Task: estimate the HSE06 + spin-orbit coupling result for holes in HgTe (space group F-43m).
Answer: Seebeck coefficient at 900 K (doping 1e+18 per cm³) -45 μV/K, Seebeck coefficient at 900 K (doping 1e+19 per cm³) 18 μV/K, Seebeck coefficient at 900 K (doping 1e+20 per cm³) 168 μV/K and Seebeck coefficient at 900 K (doping 1e+21 per cm³) 78 μV/K

Q: What does r2SCAN + spin-orbit coupling give for holes in CsCl-type ZrRu (remark: The undoped crystal's own electrons and holes change the coefficient by 10 μV/K or more up to 10²¹ per cm³ at 300 K, up to 10²¹ at 600 K and up to 10²¹ at 900 K, and the second set's often at heavier doping and lower temperature too. Those values hang on the overlap, and on giving electrons and holes the same relaxation time. HSE06 gives these bands no gap)?
A: The Seebeck coefficient at 900 K (doping 1e+18 per cm³) is 8 μV/K, the Seebeck coefficient at 900 K (doping 1e+19 per cm³) is 8 μV/K, the Seebeck coefficient at 900 K (doping 1e+20 per cm³) is 9 μV/K and the Seebeck coefficient at 900 K (doping 1e+21 per cm³) is 11 μV/K.

Q: What does r2SCAN + spin-orbit coupling give for holes in BiCu2AlSe4 (space group I-42m) (remark: The undoped crystal's own electrons and holes change the coefficient by 10 μV/K or more up to 10¹⁹ per cm³ at 300 K, up to 10²⁰ at 600 K and up to 10²⁰ at 900 K, and the second set's often at heavier doping and lower temperature too. Those values hang on the gap, and on giving electrons and holes the same relaxation time. r2SCAN usually makes a gap too narrow. HSE06 gives these bands a gap of 0.38 eV)?
A: The Seebeck coefficient at 900 K (doping 1e+18 per cm³) is 25 μV/K, the Seebeck coefficient at 900 K (doping 1e+19 per cm³) is 34 μV/K, the Seebeck coefficient at 900 K (doping 1e+20 per cm³) is 115 μV/K and the Seebeck coefficient at 900 K (doping 1e+21 per cm³) is 143 μV/K.

Q: What does HSE06 + spin-orbit coupling give for holes in Ga3AsS3 (space group #8)?
A: The Seebeck coefficient at 900 K (doping 1e+18 per cm³) is 665 μV/K, the Seebeck coefficient at 900 K (doping 1e+19 per cm³) is 467 μV/K, the Seebeck coefficient at 900 K (doping 1e+20 per cm³) is 270 μV/K and the Seebeck coefficient at 900 K (doping 1e+21 per cm³) is 80 μV/K.

Q: What does r2SCAN + spin-orbit coupling give for electrons in Ba3Se2S (space group #164)?
A: The Seebeck coefficient at 900 K (doping 1e+18 per cm³) is -643 μV/K, the Seebeck coefficient at 900 K (doping 1e+19 per cm³) is -445 μV/K, the Seebeck coefficient at 900 K (doping 1e+20 per cm³) is -252 μV/K and the Seebeck coefficient at 900 K (doping 1e+21 per cm³) is -89 μV/K.

Task: estimate the HSE06 + spin-orbit coupling result for electrons in scheelite lutetium niobate (space group #88).
Answer: Seebeck coefficient at 900 K (doping 1e+18 per cm³) -842 μV/K, Seebeck coefficient at 900 K (doping 1e+19 per cm³) -644 μV/K, Seebeck coefficient at 900 K (doping 1e+20 per cm³) -445 μV/K and Seebeck coefficient at 900 K (doping 1e+21 per cm³) -246 μV/K

Task: estimate the HSE06 + spin-orbit coupling result for electrons in Ca3SiO4Br2 (space group #2).
Answer: Seebeck coefficient at 900 K (doping 1e+18 per cm³) -517 μV/K, Seebeck coefficient at 900 K (doping 1e+19 per cm³) -321 μV/K and Seebeck coefficient at 900 K (doping 1e+20 per cm³) -145 μV/K

Q: What does HSE06 + spin-orbit coupling give for electrons in germanium monotelluride (space group #62)?
A: The Seebeck coefficient at 900 K (doping 1e+18 per cm³) is -128 μV/K, the Seebeck coefficient at 900 K (doping 1e+19 per cm³) is -316 μV/K, the Seebeck coefficient at 900 K (doping 1e+20 per cm³) is -194 μV/K and the Seebeck coefficient at 900 K (doping 1e+21 per cm³) is -83 μV/K.

Task: estimate the r2SCAN + spin-orbit coupling result for electrons in Ba3Mo2O9 (space group #167) (remark: The electrons are so heavy that they may hop rather than move in bands, which the calculation assumes).
Answer: Seebeck coefficient at 900 K (doping 1e+18 per cm³) -809 μV/K, Seebeck coefficient at 900 K (doping 1e+19 per cm³) -611 μV/K, Seebeck coefficient at 900 K (doping 1e+20 per cm³) -412 μV/K and Seebeck coefficient at 900 K (doping 1e+21 per cm³) -214 μV/K

Task: estimate the r2SCAN + spin-orbit coupling result for holes in Na2(NH3)2B12H12 (space group #164) (remark: The holes are so heavy that they may hop rather than move in bands, which the calculation assumes).
Answer: Seebeck coefficient at 900 K (doping 1e+18 per cm³) 879 μV/K, Seebeck coefficient at 900 K (doping 1e+19 per cm³) 681 μV/K, Seebeck coefficient at 900 K (doping 1e+20 per cm³) 482 μV/K and Seebeck coefficient at 900 K (doping 1e+21 per cm³) 283 μV/K

Q: What does HSE06 + spin-orbit coupling give for holes in In2Te2S (space group #44)?
A: The Seebeck coefficient at 900 K (doping 1e+18 per cm³) is 643 μV/K, the Seebeck coefficient at 900 K (doping 1e+19 per cm³) is 447 μV/K, the Seebeck coefficient at 900 K (doping 1e+20 per cm³) is 266 μV/K and the Seebeck coefficient at 900 K (doping 1e+21 per cm³) is 133 μV/K.

Q: What does r2SCAN + spin-orbit coupling give for holes in GeSb4S7 (space group #11) (remark: The undoped crystal's own electrons and holes change the coefficient by 10 μV/K or more up to 10¹⁸ per cm³ at 900 K, and the second set's often at heavier doping and lower temperature too. Those values hang on the gap, and on giving electrons and holes the same relaxation time. r2SCAN usually makes a gap too narrow. HSE06 gives these bands a gap of 1.58 eV)?
A: The Seebeck coefficient at 900 K (doping 1e+18 per cm³) is 677 μV/K, the Seebeck coefficient at 900 K (doping 1e+19 per cm³) is 502 μV/K, the Seebeck coefficient at 900 K (doping 1e+20 per cm³) is 307 μV/K and the Seebeck coefficient at 900 K (doping 1e+21 per cm³) is 136 μV/K.

Q: What does r2SCAN + spin-orbit coupling give for holes in SrGa2P2 (space group R-3m) (remark: The undoped crystal's own electrons and holes change the coefficient by 10 μV/K or more up to 10¹⁸ per cm³ at 600 K and up to 10¹⁹ at 900 K, and the second set's often at heavier doping and lower temperature too. Those values hang on the gap, and on giving electrons and holes the same relaxation time. r2SCAN usually makes a gap too narrow. HSE06 gives these bands a gap of 0.56 eV)?
A: The Seebeck coefficient at 900 K (doping 1e+18 per cm³) is 15 μV/K, the Seebeck coefficient at 900 K (doping 1e+19 per cm³) is 122 μV/K and the Seebeck coefficient at 900 K (doping 1e+20 per cm³) is 104 μV/K.

Task: estimate the r2SCAN + spin-orbit coupling result for electrons in Sr3Ta2O8 (space group #166).
Answer: Seebeck coefficient at 900 K (doping 1e+18 per cm³) -533 μV/K, Seebeck coefficient at 900 K (doping 1e+19 per cm³) -336 μV/K and Seebeck coefficient at 900 K (doping 1e+20 per cm³) -154 μV/K

Q: What does r2SCAN + spin-orbit coupling give for electrons in Bi2O2(SeO4) (space group #68)?
A: The Seebeck coefficient at 900 K (doping 1e+18 per cm³) is -578 μV/K, the Seebeck coefficient at 900 K (doping 1e+19 per cm³) is -381 μV/K, the Seebeck coefficient at 900 K (doping 1e+20 per cm³) is -193 μV/K and the Seebeck coefficient at 900 K (doping 1e+21 per cm³) is -51 μV/K.

Q: What does HSE06 + spin-orbit coupling give for electrons in silver thioarsenate (space group #218)?
A: The Seebeck coefficient at 900 K (doping 1e+18 per cm³) is -462 μV/K, the Seebeck coefficient at 900 K (doping 1e+19 per cm³) is -270 μV/K and the Seebeck coefficient at 900 K (doping 1e+20 per cm³) is -126 μV/K.

Task: estimate the HSE06 + spin-orbit coupling result for electrons in CaAl4O7 (space group C2/c).
Answer: Seebeck coefficient at 900 K (doping 1e+18 per cm³) -528 μV/K, Seebeck coefficient at 900 K (doping 1e+19 per cm³) -332 μV/K and Seebeck coefficient at 900 K (doping 1e+20 per cm³) -151 μV/K

Q: What does r2SCAN + spin-orbit coupling give for holes in Sc(NH3)Br3 (space group P-1)?
A: The Seebeck coefficient at 900 K (doping 1e+18 per cm³) is 724 μV/K, the Seebeck coefficient at 900 K (doping 1e+19 per cm³) is 526 μV/K, the Seebeck coefficient at 900 K (doping 1e+20 per cm³) is 329 μV/K and the Seebeck coefficient at 900 K (doping 1e+21 per cm³) is 144 μV/K.

Task: estimate the r2SCAN + spin-orbit coupling result for holes in MgGa2Te4 (space group #82).
Answer: Seebeck coefficient at 900 K (doping 1e+18 per cm³) 665 μV/K, Seebeck coefficient at 900 K (doping 1e+19 per cm³) 468 μV/K, Seebeck coefficient at 900 K (doping 1e+20 per cm³) 274 μV/K and Seebeck coefficient at 900 K (doping 1e+21 per cm³) 110 μV/K

Task: estimate the hybrid DFT (HSE06) result for electrons in BaDy2PdO5 (space group #127).
Answer: Seebeck coefficient at 900 K (doping 1e+18 per cm³) -809 μV/K, Seebeck coefficient at 900 K (doping 1e+19 per cm³) -610 μV/K, Seebeck coefficient at 900 K (doping 1e+20 per cm³) -412 μV/K and Seebeck coefficient at 900 K (doping 1e+21 per cm³) -212 μV/K

Q: What does r2SCAN + spin-orbit coupling give for electrons in InAlSb2 (space group #115) (remark: The undoped crystal's own electrons and holes change the coefficient by 10 μV/K or more up to 10¹⁸ per cm³ at 900 K, and the second set's often at heavier doping and lower temperature too. Those values hang on the gap, and on giving electrons and holes the same relaxation time. r2SCAN usually makes a gap too narrow. HSE06 gives these bands a gap of 1.02 eV)?
A: The Seebeck coefficient at 900 K (doping 1e+18 per cm³) is -536 μV/K, the Seebeck coefficient at 900 K (doping 1e+19 per cm³) is -374 μV/K, the Seebeck coefficient at 900 K (doping 1e+20 per cm³) is -208 μV/K and the Seebeck coefficient at 900 K (doping 1e+21 per cm³) is -106 μV/K.

Task: estimate the r2SCAN + spin-orbit coupling result for holes in Mg3HgO4 (space group #65) (remark: The undoped crystal's own electrons and holes change the coefficient by 10 μV/K or more up to 10¹⁸ per cm³ at 900 K, and the second set's often at heavier doping and lower temperature too. Those values hang on the gap, and on giving electrons and holes the same relaxation time. r2SCAN usually makes a gap too narrow. HSE06 gives these bands a gap of 2.09 eV).
Answer: Seebeck coefficient at 900 K (doping 1e+18 per cm³) 732 μV/K, Seebeck coefficient at 900 K (doping 1e+19 per cm³) 553 μV/K, Seebeck coefficient at 900 K (doping 1e+20 per cm³) 356 μV/K and Seebeck coefficient at 900 K (doping 1e+21 per cm³) 174 μV/K

Q: What does r2SCAN + spin-orbit coupling give for electrons in La2Ti2O7 (space group Cmc21)?
A: The Seebeck coefficient at 900 K (doping 1e+18 per cm³) is -749 μV/K, the Seebeck coefficient at 900 K (doping 1e+19 per cm³) is -551 μV/K, the Seebeck coefficient at 900 K (doping 1e+20 per cm³) is -354 μV/K and the Seebeck coefficient at 900 K (doping 1e+21 per cm³) is -167 μV/K.

Q: What does HSE06 + spin-orbit coupling give for electrons in Mg3CdSe4 (space group #215)?
A: The Seebeck coefficient at 900 K (doping 1e+18 per cm³) is -426 μV/K, the Seebeck coefficient at 900 K (doping 1e+19 per cm³) is -235 μV/K and the Seebeck coefficient at 900 K (doping 1e+20 per cm³) is -84 μV/K.